Computed values

| Formula | Symmetry | System | Theory | Remark | Result | observed |
|---|---|---|---|---|---|---|
| Y$_{2}$O$_{2}$(CO$_{3}$) (yttrium dioxycarbonate) | Cmcm | - | DFT-r2SCAN | - | E$_{g}$ (r2SCAN, no SOC) 4.83 eV | - |
| Sm3NiAlS7 | P63 | - | DFT-HSE06 | 4f levels left out | theoretical direct gap E$_{g}$^dir 3.01 eV | - |
| CaSbO$_{2}$Br | P2$_{1}$/m | Mössbauer hyperfine parameters of 121Sb | DFT-r2SCAN | - | isomer shift (IS) at the Sb site relative to InSb -4.39 mm/s; nuclear quadrupole coupling constant of antimony 15.45 mm/s; V$_{zz}$ at the Sb nucleus -35.2 ×10²¹ V/m²; η$_{Q}$(Sb) 0.50 | - |
| Ba6Rh2AsBr3 | C2/m | - | r2SCAN+rVV10 | - | shortest Ba–Rh distance 3.07 Å; shortest Ba–As distance 3.19 Å; shortest Ba–Br distance 3.41 Å | - |
| GaZn$_{2}$NaSe$_{4}$ | I$\bar{4}$2m | - | DFT-r2SCAN | - | compression modulus 51 GPa | - |
| BaGe2 | Pnma | Ga on Ge's site, site 4c at 0.42 0.25 0.59, in the growth that favours it most | r2SCAN with HSE06 band edges | - | E$_{form}$ (E$_{F}$ at midgap) 0.58 eV | - |
| andalusite (Al$_{2}$SiO$_{5}$) | - | at 4 GPa | GW (G₀W₀@HSE06) | - | theoretical minimum direct energy gap 8.323 eV; 50th-percentile optical transition energy 16.98 eV | Al2SiO5 (andalusite, Pnnm) at ambient pressure: band gap 9.2 eV (300 K, normal-incidence specular reflectance) |
| IrPtNiO$_{6}$ | P$\bar{3}$1c | - | r2SCAN+U | - | N(E$_{F}$) 0.13 per eV per atom | - |
| Sr$_{3}$Cs$_{2}$I$_{8}$ | C2/m | - | r2SCAN+rVV10 | - | mean Cs Bader volume 40.7 Å3; mean Sr Bader volume 20.6 Å3; mean I Bader volume 59.3 Å3 | - |
| Sn$_{2}$RbBr$_{5}$ | I4/mcm | - | r2SCAN+rVV10 | - | m*$_{DOS}$ (electrons) 1.1 m0; conduction-band effective DOS at 300 K 2.8e+19 cm⁻³; splitting between the lowest and second-lowest conduction bands 0.40 eV; effective hole mass 2.1 m0; density-of-states mass m$_{d}$* for holes 4.5 m0; effective density of states in the valence band at 300 K 2.4e+20 cm⁻³ | - |
| SnNaN | P6$_{3}$mc | - | DFT-HSE06 | - | electronic dielectric constant 7.12; refractive index n 2.67; n$_{max}$ − n$_{min}$ 0.584; sub-bandgap reflectance 0.207; clamped-ion polarisability 8.26 Å³ per formula unit | - |
| Li$_{3}$TeS$_{3}$Br | R3m | - | DFT-r2SCAN | - | normalized first moment of the occupied Br 4p projected density of states about the VBM -1.71 eV | - |